Computed values

We ran r²SCAN+rVV10 on LuS(100) grown on NaCl(100), coincidence cell 2 and found that its shortest distance across is 3.06 Å and its interface dipole is 0.726 eV.
When trigonal GeO2(10-11) grown on BAs(110) is calculated with r²SCAN+rVV10, the shortest distance across is 1.40 Å.
When Al(100) grown on As2S3(010) is calculated with r²SCAN+rVV10, the shortest distance across is 2.23 Å and the interface dipole is -0.657 eV.
When MgAg(110) grown on Na3P(10-11) is calculated with r²SCAN+rVV10, the shortest distance across is 2.67 Å and the interface dipole is 2.31 eV.
We ran r²SCAN+rVV10 on Sr(0001) grown on BAs(110) and found that its shortest distance across is 2.72 Å and its interface dipole is -2.25 eV.
When ThN(110) grown on hexagonal GaN(11-20), coincidence cell 3 is calculated with r²SCAN+rVV10, the shortest distance across is 2.09 Å and the interface dipole is -1.18 eV.
We ran r²SCAN+rVV10 on Al(111) grown on Xe(111) and found that its shortest distance across is 4.04 Å and its interface dipole is 0.215 eV.
When NbIr(101) grown on AlAsO4(01-12) is calculated with r²SCAN+rVV10, the shortest distance across is 2.01 Å and the interface dipole is -1.35 eV.
When IrO2(101) grown on MgV2O6(001) is calculated with r²SCAN+rVV10, the shortest distance across is 1.91 Å and the interface dipole is 0.78 eV.
We ran r²SCAN+rVV10 on Pm-3m ZrRh3(100) on I41/amd BaCu2O2(001), fit 2 and found that its shortest distance across is 2.06 Å and its interface dipole is 2.65 eV.
We ran r²SCAN+rVV10 on Pt(100) grown on ScF3(100) and found that its shortest distance across is 2.23 Å and its interface dipole is 0.0419 eV.
When CaAg(111) grown on PbS(100) is calculated with r²SCAN+rVV10, the shortest distance across is 2.60 Å.
We ran r²SCAN+rVV10 on Cu(100) grown on ZnGa2S4(100) and found that its shortest distance across is 2.28 Å and its interface dipole is -1.22 eV.
We ran r²SCAN+rVV10 on LaZn(110) grown on GaP(110) and found that its shortest distance across is 2.67 Å and its interface dipole is -1.39 eV.
We ran r²SCAN+rVV10 on ZnTe(100) grown on ZnSnSb2(100), coincidence cell 3 and found that its shortest distance across is 2.56 Å.
When Y3Ge4(001) grown on WS2(0001) is calculated with r²SCAN+rVV10, the shortest distance across is 2.87 Å and the interface dipole is -1.30 eV.
We ran r²SCAN+rVV10 on TaP(101) grown on ZnSnSb2(110) and found that its shortest distance across is 2.55 Å and its interface dipole is 0.17 eV.
When Pmn21 WTe2(001) on Pnma YF3(010) is calculated with r²SCAN+rVV10, the shortest distance across is 3.10 Å and the interface dipole is -0.11 eV.
We ran r²SCAN+rVV10 on A15 W(111) grown on hexagonal MoTe2(0001) and found that its shortest distance across is 2.74 Å and its interface dipole is -0.07 eV.
We ran r²SCAN+rVV10 on MgAl2O4(100) grown on CrN(100) and found that its shortest distance across is 1.92 Å.
When YRh2(110) grown on Ba2ZnBi2(011) is calculated with r²SCAN+rVV10, the shortest distance across is 2.50 Å and the interface dipole is 0.74 eV.
When MoGe2(001) grown on AlSb(110) is calculated with r²SCAN+rVV10, the shortest distance across is 2.59 Å and the interface dipole is -0.05 eV.
When P4/mmm TiAl(101) on C2/c Ta2O5(100) is calculated with r²SCAN+rVV10, the shortest distance across is 1.94 Å and the interface dipole is -0.18 eV.
We ran r²SCAN+rVV10 on Ag(111) grown on MgTi2O5(001) and found that its shortest distance across is 2.50 Å and its interface dipole is 1.13 eV.
When TlInS2(10-12) grown on Ge(100), coincidence cell 2 is calculated with r²SCAN+rVV10, the shortest distance across is 2.37 Å and the interface dipole is -0.397 eV.
When TaTe4(100) grown on LuTaO4(11-1) is calculated with r²SCAN+rVV10, the shortest distance across is 3.00 Å and the interface dipole is -0.72 eV.
We ran r²SCAN+rVV10 on P-6m2 ZrTe(10-11) on F-43m BN(110) and found that its shortest distance across is 2.23 Å and its interface dipole is -1.51 eV.
We ran r²SCAN+rVV10 on Fm-3m Pd(100) on C2/c Rb2PaF7(11-1) and found that its shortest distance across is 2.24 Å and its interface dipole is 1.37 eV.
When Lu(10-10) grown on RbLaO2(10-14) is calculated with r²SCAN+rVV10, the shortest distance across is 2.09 Å and the interface dipole is 3.17 eV.
When ScAl3(111) grown on AuSn(0001) is calculated with r²SCAN+rVV10, the shortest distance across is 2.46 Å and the contact potential is -0.146 eV.
When HoTl(110) grown on TiNiSn(110) is calculated with r²SCAN+rVV10, the shortest distance across is 2.57 Å and the interface dipole is -0.45 eV.
We ran r²SCAN+rVV10 on Pm-3n Mo3Si(110) on P-4m2 AlInP2(100) [zincblende (110)] and found that its shortest distance across is 2.37 Å and its interface dipole is -0.827 eV.